Simulation summary

| compound | symmetry | case | method | remark | result |
|---|---|---|---|---|---|
| zincblende magnesium selenide | F4̄3m, #216 | electron carriers | r2SCAN + spin-orbit coupling | - | maximum S²σ/τ at 300 K for abs(S) ≥ 100 μV/K 1.9 ×10¹⁰ W/(m K² s); maximum S²σ/τ at 600 K for abs(S) ≥ 100 μV/K 5.3 ×10¹⁰ W/(m K² s); maximum S²σ/τ at 900 K for abs(S) ≥ 100 μV/K 19 ×10¹⁰ W/(m K² s) |
| BaCaMgAsP | Cmc2₁, #36 | electron carriers | r2SCAN + spin-orbit coupling | - | maximum S²σ/τ at 300 K for abs(S) ≥ 100 μV/K 3.7 ×10¹⁰ W/(m K² s); maximum S²σ/τ at 600 K for abs(S) ≥ 100 μV/K 10 ×10¹⁰ W/(m K² s); maximum S²σ/τ at 900 K for abs(S) ≥ 100 μV/K 25 ×10¹⁰ W/(m K² s) |
| palladium(II) sulfate (PdSO₄) | C2/c, #15 | electron carriers | r2SCAN + spin-orbit coupling | The undoped crystal's own electrons and holes change the coefficient by 10 μV/K or more up to 10¹⁸ per cm³ at 900 K, and the second set's often at heavier doping and lower temperature too. Those values hang on the gap, and on giving electrons and holes the same relaxation time. r2SCAN usually makes a gap too narrow. HSE06 gives these bands a gap of 3.15 eV | largest ratio of power factor to scattering time at 300 K 8.4 ×10¹⁰ W/(m K² s); largest ratio of power factor to scattering time at 600 K 15 ×10¹⁰ W/(m K² s); largest ratio of power factor to scattering time at 900 K 17 ×10¹⁰ W/(m K² s) |
| LaAgTeS | R-3m | holes | HSE06 + spin-orbit coupling | - | largest ratio of power factor to scattering time at 300 K 4.1 ×10¹⁰ W/(m K² s); largest ratio of power factor to scattering time at 600 K 9.5 ×10¹⁰ W/(m K² s); largest ratio of power factor to scattering time at 900 K 20 ×10¹⁰ W/(m K² s) |